Cd2GeP4 (Pnma), S incorporated on the P sublattice, multiplicity 4, Wyckoff letter c, fractional position 0.1, 0.25, 0.96
functional: DD-RSH-CAM
transition level above valence band (+1/0): 1.24 eV
transition level below conduction band (+1/0): 0.02 eV

Sr6FeIr2O12 (C2/m)
functional: r2SCAN+U
elastic constant (C44): 65.3 GPa
elastic constant (C55): 64.8 GPa
elastic constant (C66): 94.5 GPa
elastic constant (C15): -0.4 GPa
elastic constant (C25): -0.5 GPa
elastic constant (C35): 0.7 GPa

KNaNbCl2Br4 (C2/m), SL with (m, n) = (2, 2)
functional: PBEsol
calculated band gap: 0.0 eV

Y4CoAu3 (P4/mmm)
functional: r²SCAN
states at Fermi level with spin-orbit coupling: 0.52 per eV per atom

apatite-type barium chlorophosphate
functional: r²SCAN
electronic permittivity: 2.94
ionic permittivity: 7.15
refractive index: 1.72
birefringence: 0.001
reflectance below the gap: 0.069
electronic polarisability: 33.1 Å³ per formula unit
lab value: refractive index = 1.694 (alforsite, apatite type, at 589 nm, along c, synthetic)

BaAg2NpBr8 (P-1)
functional: r2SCAN+U
energy above hull: 39 meV/atom
density: 4.83 g/cm³

Cu2CdSiS4 (Pmn21)
functional: HSE06
energy of formation: -0.6 eV per atom

ScPd2Si (Pnma)
functional: r²SCAN
mean interband ε2 from 800 to 2500 nm: 32

I41/a HfGeO4(001) on I-42m Ag2BaGeS4(001)
functional: r2SCAN+rVV10 with HSE06 band edges
valence offset (film less substrate): -3.34 eV
conduction offset (film less substrate): 1.28 eV

Ba2Mg2As2O (C2/m), valence-band holes
functional: HSE06+SOC
Seebeck coefficient at 300 K (doping 1e+18 per cm³): 598 μV/K
Seebeck coefficient at 300 K (doping 1e+19 per cm³): 401 μV/K
Seebeck coefficient at 300 K (doping 1e+20 per cm³): 214 μV/K
Seebeck coefficient at 300 K (doping 1e+21 per cm³): 56 μV/K

BaPb3I8 (R-3m)
functional: r2SCAN+rVV10
electrons per atom (filled shells, Ba 5p): 6.0
band centre from the valence band top (filled shells, Ba 5p): -12.30 eV
electrons per atom (filled shells, Pb 6s): 2.0
band centre from the valence band top (filled shells, Pb 6s): -6.78 eV
electrons per atom (filled shells, Pb 6p): 1.6
electrons per atom (filled shells, I 5p): 5.4

V3Cr2Ru (P4/mmm), Mössbauer hyperfine parameters of 99Ru
functional: r²SCAN
isomer shift against Ru metal (Ru): 0.14 mm/s
quadrupole coupling (Ru): -0.16 mm/s
field gradient Vzz (Ru): -2.10 ×10²¹ V/m²
field gradient's asymmetry (Ru): 0.00

Mg4AgGa5 (P4/mmm)
functional: r²SCAN
plasma frequency: 8.07 eV
rms Fermi velocity: 12.0 ×10⁵ m/s
resistivity times mean free path: 9.66 ×10⁻¹⁶ Ω m²
lowest plasma frequency: 6.56 eV
highest plasma frequency: 8.73 eV
resistivity times mean free path along best axis: 8.39 ×10⁻¹⁶ Ω m²

K2Li2SrF7 (C2/m)
functional: HSE06
calculated band gap: 0.6 eV

Mg5CdPt4Au2 (I4/mmm), at 15 GPa
functional: r²SCAN
remark: without LO-TO splitting
top optical phonon: 365 cm⁻¹

AgMg(CO3)2 (P-1), at a temperature of 300 K
functional: r²SCAN
frequency below which heat is carried (50%): 79 cm-1
frequency below which heat is carried (90%): 211 cm-1

MnAlCl5 (C2/c)
functional: r2SCAN+U+rVV10
Neel temperature: 16 K
mean field temperature: 51 K
Curie Weiss temperature: -54 K

LiAlC (F-43m), carriers: electrons
functional: a thermal average over PBEsol's bands (fitted to HSE06's)
electrons' conductivity mass on HSE06's bands: 0.269 mₑ

NaTl2SbBr6 (P21/c)
functional: r2SCAN+rVV10
mean Bader basin volume (Na): 9.4 Å³
mean Bader basin volume (Tl): 31.2 Å³
mean Bader basin volume (Sb): 20.1 Å³
mean Bader basin volume (Br): 38.0 Å³

CASN (CaAlSiN3) (P21), neutral interstitial O atom, 36-atom supercell, referenced to the pure elements
functional: r²SCAN
defect formation energy: -0.3 eV

Ca6Sb3As (P21/c)
functional: r2SCAN+rVV10 shifted to the HSE06 gap
refractive index at 589 nm (at 19° from c): 3.77
refractive index at 589 nm (at 16° from a): 4.01
refractive index at 589 nm (along b): 4.13

PtTi2Se6 (C2/m)
functional: r2SCAN+rVV10
energy of formation: -1.0 eV per atom

Rb2NaRh3F12 (R-3m)
functional: r²SCAN
hole mass (in the ab plane): 6.4 m_e
hole mass (along c): 29 m_e

CrFe2Pt (I4/mmm)
functional: r²SCAN
plasma frequency: 5.16 eV
rms Fermi velocity: 5.12 ×10⁵ m/s
resistivity times mean free path: 10.4 ×10⁻¹⁶ Ω m²
lowest plasma frequency: 4.95 eV
highest plasma frequency: 5.57 eV
resistivity times mean free path along best axis: 9.70 ×10⁻¹⁶ Ω m²